Calculated properties

crystal  space group  functional  remark  result
CsNaSe  P4/nmm, #129  revPBE  -  volume of the unit cell 262.5 Å³; number of atoms in the cell 6; volume per atom 43.75 Å³
tetragonal GeMn3  -  r2SCAN  -  cell volume V 110.7 Å³; number of atoms in the cell 8; volume per atom 13.84 Å³
B1 CaSe  -  PBEsol  -  conventional cell volume (Z = 4) 201.5 Å³
fluorite-type PtSn2  Fm-3m  r2SCAN+rVV10  -  conventional cell volume (12 atoms) 268.7 Å³
Heusler NbCo2Al  Fm-3m  PET-OMat-S (machine-learned potential)  -  unit cell volume (Z = 4) 212.7 Å³; volume per atom 13.29 Å³
As2Li3Y  C2/m, #12  r2SCAN  -  unit cell volume (Z = 2) 209.5 Å³
H6OsY  R-3m, #166  MACE-MPA-0 (machine-learned potential)  doubtful: it relaxed to a cell whose proportions differ from the given one's by over 8%  unit cell volume (hexagonal axes) 195.5 Å³; number of formula units Z 3
InV3  P4/mmm, #123  r2SCAN-L  -  unit cell volume 61.27 Å³; number of formula units Z 1
As2F12Hg3  C2/m, #12  r2SCAN+D4  -  conventional cell volume (Z = 2) 554.2 Å³
Li2ScCd  Fm-3m  r2SCAN  -  unit cell volume 292.5 Å³; number of atoms in the cell 16
MoTa  Amm2, #38  r2SCAN  -  unit-cell volume 266.6 Å³; number of formula units Z 8; volume per atom 16.66 Å³
CdK4P2  R-3m, #166  r2SCAN  -  cell volume V (hexagonal axes, Z = 3) 755.8 Å³